Simulation summary

crystal  space group  system  theory  thickness needed to block 193 nm light to OD 3 [nm]  index of refraction of the film at 193 nm  Im(ñ) of the film at 193 nm
Cr2Ru intermetallic  I4/mmm  gap: HSE06  PBEsol, with independent particles  43  0.85  2.64